Computed values

With r²SCAN, we obtain for the Sc-Zn-In compound Sc$_{5}$ZnIn$_{4}$ (P4/mmm, #123) a conventional cell volume (Z = 1) of 215.5 Å³.

Calculations on the Gd-Ru compound Gd$_{3}$Ru (Pnma, #62) with r²SCAN yield a conventional cell volume (Z = 4) of 437.9 Å³.